Calculated properties

| crystal | space group | case | method | remark | result |
|---|---|---|---|---|---|
| GaScMgO4 | Imma, #74 | Sc vacancy | r2SCAN with HSE06 band edges | - | transition level ε(-3/-2) measured from the VBM 2.88 eV; transition level ε(-3/-2) measured down from the CBM 1.90 eV |
| C12H9Ag3As2N2O12 | P-1 | - | r2SCAN + spin-orbit coupling | - | r2SCAN Eg w/ SOC 1.02 eV |
| Co4WTi5 | P4/mmm, #123 | - | DFT (r2SCAN) | - | Ti–Co nearest-neighbor distance 2.58 Å; Ti–W nearest-neighbor distance 2.70 Å |
| SnHg2SiAs4 | I-4, #82 | +2% (001) biaxial strain | DFT (LDA) | - | strain-induced change in total energy 4.607 meV atom⁻¹; mean in-plane stress (negative in compression) 1.436 GPa |
| Ir2La5(001) | C2/c, #15 | thickness t = 10.9 Å | DFT-PBEsol | - | WF 3.05 eV |
| calcite-type zinc carbonate(10-17) | - | a half layer of ZnO2 termination above CO and ZnO2 | DFT (r2SCAN) | - | computed surface bandgap Eg 3.97 eV |
| Be4Pd | I4/m, #87 | - | DFT (r2SCAN) | - | volumetric mass density 5.05 g/cm^3; E_hull (compound itself excluded from the hull) 97 meV atom⁻¹; cohesive energy 4.11 eV per atom; D(EF) 0.20 per eV per atom |
| antiperovskite Li3SeH | - | +1% biaxial (111) strain at constant perpendicular cell length | DFT-PBEsol | - | strain-induced change in total energy 0.558 meV atom⁻¹; mean in-plane stress (negative in compression) 1.073 GPa |
| C12H8AgN5O3 | C2 | at 4.5 GPa | r2SCAN+rVV10 | doubtful | harmonic mean of the directional hole effective masses 3.750 mₑ |
| RhNpRuO6 | P-31c | - | r2SCAN+U | - | volume 11.4 A^3/atom |
| Ta2PuRb2O7 | I4/mmm, #139 | - | r2SCAN+U | - | ħω_p 2.03 eV; rms electron group velocity at EF 2.50 ×10⁵ m/s; ρ0λ product 49.9 ×10⁻¹⁶ Ω m²; lowest free-carrier plasma energy 0.02 eV; maximum plasma frequency 2.48 eV; figure of merit ρλ along the optimal transport axis 33.2 ×10⁻¹⁶ Ω m² |
| P42/nmc HfO2(001) on P63mc AlN(10-10), fit 4 | - | - | r2SCAN+rVV10 | - | work of separation (WoS) 2.32 J/m²; d_min (film–substrate) 1.78 Å; interface dipole barrier 0.664 eV |
| Fm-3m HfO2(111) on Fm-3m Be2C(111) | - | - | r2SCAN+rVV10 with HSE06 band edges | - | VBM of the film relative to the substrate -4.02 eV; CBM of the film relative to the substrate -0.50 eV |
| a-Si0.3333O0.6667 | - | F interstitial, site-averaged | hybrid DFT (HSE06) | this method missed its lab check; a learned potential made the glass; HSE06 spreads holes too much in silica; only 3 of 6 sites gave a value | vertical trap level above the valence band edge for q = 0 → -1 5.06 eV; unrelaxed charge transition level, energy below E_CBM, 0 → -1 in the 0 geometry 2.45 eV |
| C13H15F3N2OS | P21 | - | r2SCAN+rVV10 | - | number of 2p electrons per carbon atom in filled states 2.7; occupied C 2p band center relative to the valence band maximum -4.78 eV; number of 1s electrons per hydrogen atom in filled states 0.6; occupied H 1s band center relative to the valence band maximum -4.87 eV; number of 2p electrons per oxygen atom in filled states 4.8; occupied O 2p band center relative to the valence band maximum -2.78 eV |
| Au2Ba | P6/mmm, #191 | - | HSE06 + spin-orbit coupling | - | intrinsic carrier density at 300 K 2e+21 cm^-3; intrinsic carrier density at 600 K 2e+21 cm^-3; intrinsic carrier density at 900 K 2e+21 cm^-3 |
| LiBaOH | P4/nmm | - | sX-LDA | - | computed lowest direct band-gap energy E_dir 2.828 eV |
| Zn2TeO3F2 | Pnma, #62 | - | hybrid DFT (HSE06) | - | computed lowest direct bandgap 5.41 eV; computed electronic band gap Eg with SOC included 5.37 eV; computed smallest direct gap including spin–orbit coupling (SOC) 5.37 eV |
| chalcopyrite SnMgAs2 | - | p-type conduction | HSE06 + spin-orbit coupling | - | thermopower S with 1e+18 carriers/cm³ at 300 K 436 μV/K; thermopower S with 1e+19 carriers/cm³ at 300 K 257 μV/K; thermopower S with 1e+20 carriers/cm³ at 300 K 122 μV/K; thermopower S with 1e+21 carriers/cm³ at 300 K 44 μV/K |
| P6/mmm LaCu2 (10-10)/Pnma Ru2Si (001) interface | - | - | r2SCAN+rVV10 | - | work of separation (WoS) 3.37 J/m²; d_min (film–substrate) 2.36 Å; interfacial contact potential -0.64 eV |
| Ca2SrBaS4(110) | Imma, #74 | Ca2SrBaS4 termination above Ca2SrBaS4, from the bulk band edges | hybrid DFT (HSE06) | - | surface ionisation energy 5.08 eV |
| InSeS | P21/c, #14 | - | r2SCAN+rVV10 | - | In-site Vzz 10.2 ×10²¹ V/m²; asymmetry parameter of the electric field gradient at In 0.17; abs(CQ) for In 190 MHz; highest In NQR frequency 31.6 MHz; Se-site Vzz 46.0 ×10²¹ V/m²; asymmetry parameter of the electric field gradient at Se 0.08 |
| Zn6PtIr | Fmmm, #69 | - | DFT (r2SCAN) | - | computed electronic band gap Eg with SOC included 0.00 eV |
| PtMgO2 | Cmmm, #65 | - | DFT (r2SCAN) | - | ρλ along the worst axis 346 ×10⁻¹⁶ Ω m²; degree of transport spin polarisation 2 % |
| Sn4Pd3MnLa2 | P-4m2, #115 | - | DFT (r2SCAN) | - | volume 23.0 A^3/atom |
| IrGeSe | - | (001)-cut slab, thickness: approx. 14 Å, indexing: ordered cell, substitution: Te for outermost Se | rev-vdW-DF2 | - | WF 4.78 eV |
| Mo0.111W0.889Se2 | P63/mmc | random alloy | r2SCAN+rVV10 | - | mean nearest-neighbour Mo–Se distance 2.53 Å; mean nearest-neighbour W–Se distance 2.53 Å |
| P-3m1 SrZn2As2 (10-11)/Pmn21 Cu2HgSiSe4 (010) interface | - | - | r2SCAN+rVV10 | - | work of separation (WoS) 0.473 J/m²; d_min (film–substrate) 2.32 Å; interface dipole barrier -0.395 eV |
| RhTi6C4 | Cmcm, #63 | - | DFT (r2SCAN) | - | Ti 3d contribution to N(EF) in states per eV per Ti atom 0.43; Rh 4d contribution to N(EF) in states per eV per Rh atom 0.19; C 2p contribution to N(EF) in states per eV per C atom 0.064 |
| Sm2Te | R-3m, #166 | - | hybrid DFT (HSE06) | 4f moments left out | largest atomic magnetic moment 0.12 μB; saturation magnetic polarisation Js 0.02 T |
| GaZnBa3 | Cmcm, #63 | - | rev-vdW-DF2 | - | volume 37.9 A^3/atom |
| Mg4GaSn5 | P4/mmm | +3% uniaxial strain along [110] | DFT (r2SCAN) | - | unit-cell parameter a 3.358 Å; c 20.81 Å; volumetric mass density 5.387 g/cm^3; mean NN distance 3.111 Å; smallest first-neighbour distance of gallium 3.111 Å; largest Ga–ligand distance in the first coordination shell 3.358 Å |